Simulation summary

Calculations on the (001) surface plane of PdNiFe2 in P4/mmm, tetragonal with r2SCAN yield a surface formation energy of 2.04 J/m². With r2SCAN+rVV10 shifted to the HSE06 gap, we obtain for Be2LiRbCl6 in R-3, rhombohedral a static refractive index n(0) of 1.59, a high-frequency dielectric constant ε∞ of 2.53, a refractive index at a wavelength of 589 nm of 1.61, a zero-frequency electronic birefringence Δn(0) of 0.061, a birefringence value (Δn) at λ = 589 nm of 0.065 and an Abbe value of 53. Calculations on the PdCoO2/InP (100) interface with r2SCAN yield an interfacial energy γ of -1.77 J/m². Calculations on R1 phase of ZnAu3 with r2SCAN yield an electric field gradient (EFG) Vzz at zinc nuclei of 1.80 ×10²¹ V/m², an EFG asymmetry parameter η at the Zn site of 0.53, an abs(CQ) for Zn of 5.31 MHz and a maximum zinc nuclear quadrupole resonance (NQR) frequency of 1.52 MHz. With r2SCAN+U, we obtain for MoP2O7 in C2, monoclinic an electron effective mass m* of 4.50 m0. Calculations on conduction electrons in ordered Mg0.5Cd0.5S in P3m1, trigonal with r2SCAN+SOC yield a thermopower at 600 K for a doping level of 1e+18 cm⁻³ of -393 uV/K, a thermopower at 600 K for a doping level of 1e+19 cm⁻³ of -204 uV/K and a thermopower at 600 K for a doping level of 1e+20 cm⁻³ of -67 uV/K. With r2SCAN, we obtain for NaCaIrH6 in F-43m (remark: signs depend on the cell's orientation) an electronic EO coefficient r41^el of 1.36 pm/V. Calculations on the (01-18) surface plane of Zr2Tb4N5 in R-3m, rhombohedral with r2SCAN yield a surface formation energy of 1.39 J/m². With r2SCAN, we obtain for Y3Pt3Al in Cmcm a bare plasma frequency ωpl of 3.36 eV, a √⟨v_F²⟩ of 4.37 ×10⁵ m/s, a ρ·λ of 20.8 ×10⁻¹⁶ Ω m², an ωp,min of 2.27 eV, a largest principal plasma frequency of 4.73 eV and a figure of merit ρλ along the optimal transport axis of 11.8 ×10⁻¹⁶ Ω m². With r2SCAN, we obtain for Al3ZnAg4La2 in P-4m2, tetragonal a maximum ρλ over the transport axes of 21.7 ×10⁻¹⁶ Ω m². Calculations on ErPbNaCl6 in P-31c, trigonal with r2SCAN+rVV10 yield a density of states effective mass for electrons of 2.5 m0, an effective density of states in the conduction band at room temperature of 1e+20 cm^-3, a ΔE to next CB of 0.12 eV, a hole mass of 0.82 m0, an effective hole mass for density of states calculations of 0.77 m0 and an effective density of states in the valence band at room temperature of 1.7e+19 cm^-3. With r2SCAN+SOC, we obtain for SnNa4Si2Se6 in C2, monoclinic a SOC-induced valence-band spin splitting of 31 meV and an energy separation of the spin-split conduction bands of 160 meV.